1. WTiTe8 [P422]: DFT (PBEsol) conventional cell volume 279.4 Å³, number of atoms in the cell 10, volume per atom 27.94 Å³